DFT results

r2SCAN+U predicts that monoclinic Tl2Ni(SeO4)2·6H2O (P2_1/c) has a μ_0M_s of 0.066 T.